DFT results

Compound, Space group, Method, Remark, Result
As2 Mg1 Se4, R-3m, r²SCAN+rVV10, -, energy above the ground-state hull 52 meV per atom; cohesive energy of the solid 3.14 eV atom⁻¹; density ρ 5.15 g cm⁻³
Cr2 Li1 O6 Ti1, P1, r²SCAN+U, -, energy above the ground-state hull 68 meV per atom; density ρ 4.39 g cm⁻³
Cu1 In1 Mn2 Se4, I-42m, r²SCAN+rVV10, -, energy above the ground-state hull 17 meV per atom; cohesive energy of the solid 3.78 eV atom⁻¹; density ρ 5.16 g cm⁻³
TlPbTiBr6, P1, r²SCAN+U+rVV10, -, energy above the ground-state hull 23 meV per atom; density ρ 5.68 g cm⁻³; ΔEf with SOC -1.135 eV atom⁻¹
C12H12Br2N4O3, P21, r²SCAN+rVV10, -, energy above the ground-state hull 264 meV per atom; cohesive energy of the solid 4.81 eV atom⁻¹; density ρ 2.06 g cm⁻³
Cs1 Se4 Y1, P4/nbm, r²SCAN+rVV10, -, energy above the ground-state hull 0.0 meV per atom; cohesive energy of the solid 4.04 eV atom⁻¹; density ρ 5.10 g cm⁻³
Hf3 Pd3 Sb4, I-43d, r2SCAN meta-GGA, -, energy above the ground-state hull 91 meV per atom; cohesive energy of the solid 4.79 eV atom⁻¹; density ρ 10.82 g cm⁻³; ΔEf with SOC -0.623 eV atom⁻¹
Li4 Nb1 O6 Rh1, C2, r2SCAN meta-GGA, -, energy above the ground-state hull 14 meV per atom; cohesive energy of the solid 5.15 eV atom⁻¹; density ρ 4.88 g cm⁻³
Ca3 Dy2 N6 U1, C2/m, r2SCAN meta-GGA, 4f levels left out, energy above the ground-state hull 0.0 meV per atom; density ρ 7.20 g cm⁻³
Cl6 Cs1 La1 Tl2, R3, r²SCAN+rVV10, -, energy above the ground-state hull 85 meV per atom; cohesive energy of the solid 3.80 eV atom⁻¹; density ρ 4.15 g cm⁻³; ΔEf with SOC -2.005 eV atom⁻¹
Ag1 K1 S4 Y2, Cmcm, r2SCAN meta-GGA, -, energy above the ground-state hull 26 meV per atom; cohesive energy of the solid 4.82 eV atom⁻¹; density ρ 3.92 g cm⁻³
Al1 Co1 O6 Te1, C2/c, r²SCAN+U, -, energy above the ground-state hull 108 meV per atom; density ρ 5.65 g cm⁻³; ΔEf with SOC -1.713 eV atom⁻¹